RbErO₂(0001) on top of NaTmS₂(101̄4), coincidence cell 3; r2SCAN+rVV10; work of separation: 0.167 J/m²; shortest distance across: 3.75 Å; interface dipole: -1.30 eV
Pb3Zn2Se5 in R3m, -1% biaxial strain in the (0001) plane; hybrid DFT (HSE06); calculated band gap: 1.3 eV
CsRb4I5 in R-3m, (11-20) surface, 10.4 Å film; SG4; surface electron affinity: 1.6 eV
BaB₃P₅ in P4̄2₁m; DFT (PBEsol); shear modulus: 53 GPa; Young's modulus: 131 GPa
Ce₂Rb₅Br₁₂ in C2/m; r2SCAN+U; band centre from the Fermi level (filled shells, Br 4p): -1.62 eV
Pd(111) on top of hexagonal C(0001); r2SCAN+rVV10; work of separation: 0.62 J/m²; shortest distance across: 2.96 Å; contact potential: 1.00 eV
AuPd₁₄Y in P4/mmm; DFT (r2SCAN); mean Bader charge (Y): 1.72 e; mean Bader charge (Pd): -0.11 e; mean Bader charge (Au): -0.18 e
La6TeS12 in R-3; DFT (PBEsol); shear modulus (Hill average): 14.30 GPa; Young's modulus (Hill average): 39.73 GPa; elastic constant C11: 86.59 GPa; elastic constant C12: 53.86 GPa; elastic constant C13: 44.06 GPa; elastic constant C33: 83.70 GPa
BaMgIrGa2 in P4/mmm; DFT (r2SCAN); interband ε2 (3 eV): 18; interband ε2 (5 eV): 6.5
Sr3MgPtO6 in R-3c, (10-11) surface, ending in Sr over O, from the bulk band edges; hybrid DFT (HSE06); surface ionization energy: 4.8 eV
Pnma SrTa2O6(001) on Fd-3m Bi2Sn2O7(110); r2SCAN+rVV10 with HSE06 band edges; valence offset (film less substrate): -0.573 eV
AlN(0001)–PdSn₃ interface; DFT (r2SCAN); interface energy: 1.82 J/m²